Computed values

* a-Si42.86N57.14 (at.%), gold interstitial: HSE06 hybrid DFT (remark: this method missed its lab check in oxides; a learned potential made the glass) site-to-site standard deviation of the vertical transition level (+2 → +1) relative to the valence band maximum 0.43 eV, site-to-site standard deviation of the vertical transition level (0 → +1) relative to the valence band maximum 0.64 eV, site-to-site standard deviation of the vertical transition level (0 → -1) relative to the valence band maximum 0.65 eV, site-to-site standard deviation of the vertical transition level (-1 → 0) relative to the valence band maximum 0.45 eV
* O-In-Ga-Zn glass (14.3 at.% In, 14.3 at.% Ga and 14.3 at.% Zn, balance O), chromium replacing indium: HSE06 hybrid DFT (remark: this method missed its lab check; a learned potential made the glass; only 3 of 6 sites gave a value) site-to-site standard deviation of the vertical transition level (+1 → +2) relative to the valence band maximum 0.29 eV, site-to-site standard deviation of the vertical transition level (+1 → 0) relative to the valence band maximum 0.38 eV